{"formula": "BaCa5Te6", "sg": "No. 12", "case": "Li at the Ca position, Wyckoff 2d, x = 0, y = 0.5, z = 0.5, most favourable chemical potentials for this defect", "xc": "r2SCAN+rVV10 with HSE06 band edges", "remark": "further charges may be stable", "formation energy with Fermi level in mid gap [eV]": 0.10}
{"formula": "I41/amd Sn(110) on Pm-3m HoTl(110), fit 2", "xc": "r2SCAN+rVV10", "work of separation [J/m²]": 1.72, "shortest distance across [Å]": 3.07, "contact potential [eV]": 0.692}
{"formula": "PtAuTeO6", "sg": "No. 15", "xc": "r2SCAN meta-GGA", "energy of formation [eV/atom]": -0.59}
{"formula": "Pt2NiSn", "sg": "No. 139", "xc": "r2SCAN meta-GGA", "volume [Å³/atom]": 15.2}
{"formula": "ordered Rb0.5K0.5TlO", "sg": "No. 8", "xc": "r2SCAN meta-GGA", "mean phonon frequency (Rb) [cm-1]": 87, "mean phonon frequency (K) [cm-1]": 120, "mean phonon frequency (Tl) [cm-1]": 74, "mean phonon frequency (O) [cm-1]": 280}
{"formula": "ordered Li0.5Na0.5Ta0.5Nb0.5Se3", "sg": "No. 38", "case": "2/2 superlattice", "xc": "r2SCAN meta-GGA", "energy of formation [eV/atom]": -0.85}
{"formula": "Sc2Cu2P3", "sg": "No. 12", "xc": "r2SCAN, from the Fermi surface", "mean plasma frequency [eV]": 1.26}
{"formula": "Fe3Pd", "sg": "No. 123", "xc": "r2SCAN meta-GGA", "interband ε2 (0.5 eV)": 63, "interband ε2 (0.75 eV)": 45, "interband ε2 (1 eV)": 33, "interband ε2 (1.25 eV)": 24, "interband ε2 (1.5 eV)": 20, "interband ε2 (2 eV)": 17}
{"formula": "Y3HfAs4", "sg": "No. 65", "case": "(010) facet, top layer Y2As, then As", "xc": "r2SCAN meta-GGA", "work function [eV]": 3.26}
{"formula": "PdNi5", "sg": "No. 189", "xc": "EAM (force field)", "lowest optical phonon at the zone centre (negative if imaginary) [cm⁻¹]": 120.3}
{"formula": "monoclinic copper germanium sulfide", "xc": "r2SCAN meta-GGA", "elastic constant (C46) [GPa]": -12.2}
{"formula": "Mg2Se3O8", "sg": "No. 15", "xc": "r2SCAN meta-GGA", "remark": "without LO-TO splitting", "top optical phonon [cm-1]": 867}
{"formula": "Ag2Au2Zn5", "sg": "No. 12", "xc": "r2SCAN meta-GGA", "states at the Fermi level [per eV per atom]": 0.24}
{"formula": "AuSn2SeS3", "sg": "No. 166", "xc": "r2SCAN+rVV10", "energy above hull [meV/atom]": 98, "cohesive energy [eV/atom]": 3.57, "density [g/cm³]": 5.75, "formation energy with spin-orbit coupling [eV/atom]": -0.325}
{"formula": "GdGa2", "sg": "No. 191", "xc": "r2SCAN meta-GGA", "quadrupole coupling size (Ga) [MHz]": 2.46, "highest NQR line (Ga) [MHz]": 1.24}
{"formula": "Ba2Ni2In", "sg": "No. 166", "xc": "r2SCAN meta-GGA", "lowest optical phonon at the zone centre (negative if imaginary) [cm⁻¹]": 33.78}
{"formula": "ordered KTa0.75Nb0.25O3", "sg": "No. 229", "xc": "HSE12", "calculated smallest direct gap [eV]": 3.783}
{"formula": "La3NiPt", "sg": "P21/m", "xc": "r2SCAN meta-GGA", "remark": "metallic, and in good metals electrons carry most of the heat", "bulk over shear modulus": 2.90, "longitudinal sound speed [km/s]": 2.73, "transverse sound speed [km/s]": 1.33, "mean sound speed [km/s]": 1.49, "Debye temperature [K]": 148, "minimum lattice thermal conductivity [W/(m K)]": 0.33}
{"formula": "PdCo7Ge4", "sg": "No. 164", "xc": "HSE06 hybrid DFT", "calculated band gap [eV]": 0.00}
{"formula": "HfTe", "sg": "No. 129", "xc": "r2SCAN+D4", "volume [Å³/atom]": 25.2}
{"formula": "Li2TlAg3Br6", "sg": "No. 12", "xc": "r2SCAN+rVV10", "energy of formation [eV/atom]": -0.90}
{"formula": "Zr2Mn3Ge", "sg": "No. 166", "xc": "r2SCAN meta-GGA", "bulk modulus [GPa]": 75}
{"formula": "YHf2N3", "sg": "P-3m1", "xc": "r2SCAN-L", "density of states within about 0.4 eV of the Fermi level [states/eV per atom]": 0.255}
{"formula": "InGa5Sb6", "sg": "No. 156", "xc": "r2SCAN meta-GGA", "volume [Å³/atom]": 29.9}